r2SCAN+U+rVV10 gives copper monoxide (P4_2/mmc) a volume of the conventional unit cell (4 atoms) of 42.76 Å³.
MACE-MPA-0 (machine-learned potential) predicts that BaZnGe (barium zinc germanide) (P6_3/mmc) has a volume of the conventional unit cell (Z = 2) of 171.0 Å³.
AM05 gives LuAuGe (lutetium gold germanide) (P6_3mc) a volume of the conventional unit cell (6 atoms) of 116.7 Å³.
GGA-PBEsol gives Bi3O4F (I23) a volume of the conventional unit cell of 1060 Å³ and a number of atoms in the cell of 64.
PET-OMat-S (machine-learned potential) gives Zn3SSe2 (I-4m2) a volume of the conventional unit cell of 269.3 Å³, a number of atoms in the cell of 12 and a volume per atom of 22.44 Å³.
r2SCAN meta-GGA gives Ta3Rh5 intermetallic (Cmmm) a volume of the conventional unit cell (16 atoms) of 244.0 Å³ and a volume per atom of 15.25 Å³.
GGA-PBEsol predicts that zinc tin nitride (P3m1) has a volume of the conventional unit cell of 53.78 Å³ and a number of formula units Z of 1.
r2SCAN+SOC predicts that BaSrBiBr (R-3m) has a volume of the conventional unit cell (hexagonal axes) of 1017 Å³ and a number of atoms in the cell of 24.
GGA-PBEsol predicts that LiNaTa2Se6 (lithium sodium tantalum selenide) (Amm2) has a volume of the conventional unit cell of 649.3 Å³ and a number of formula units Z of 2.
GGA-PBEsol predicts that KZn2BO3Cl2 (R32) has a volume of the conventional unit cell (hexagonal axes) of 552.6 Å³ and a number of atoms in the cell of 27.
GFN1-xTB (tight binding) gives Si7Ge (P-43m) a volume of the conventional unit cell of 178.3 Å³ and a number of formula units Z of 1.
r2SCAN meta-GGA predicts that Ba2TiPbO6 (P4/mmm) has a volume of the conventional unit cell of 142.5 Å³ and a number of atoms in the cell of 10.
DFT-LDA gives LaSc4 intermetallic (I4/mmm) a volume of the conventional unit cell of 250.2 Å³ and a number of atoms in the cell of 10.
r2SCAN meta-GGA gives Fe5Co3PtNi (P4mm) a volume of the conventional unit cell of 119.5 Å³ and a number of formula units Z of 1.
DFT-LDA predicts that TiZrCN (P4/mmm) has a volume of the conventional unit cell of 42.92 Å³, a number of atoms in the cell of 4 and a volume per atom of 10.73 Å³.
r2SCAN meta-GGA gives MnAgAu intermetallic (Pnma) a volume of the conventional unit cell of 200.3 Å³ and a number of formula units Z of 4.